First-principles data

r²SCAN+rVV10 gives a NiAs(10-11) (P6_3/mmc)/Ni3S2(10-11) (R32) stack, coincidence cell 3 a work of interfacial separation of 1.74 J/m2, a shortest film–substrate distance of 2.18 Å and a contact potential of 0.0110 eV.

DFT (r2SCAN) predicts that the 151Eu Mössbauer parameters of Eu5Si3 (space group I4/mcm) has a site-averaged isomer shift δIS (rel. to EuF3) of -6.8 mm/s.

r²SCAN+D3(BJ) gives I2Br (space group C2) (+3% [010] uniaxial strain, lateral dimensions fixed) a lowest zone-center optical phonon frequency (negative if imaginary) of 26.50 cm⁻¹.

RPBE predicts that a (010)-oriented surface of Co3Si (space group Cmmm) has a RPBE molecular adsorption energy of N2 of -0.24 eV.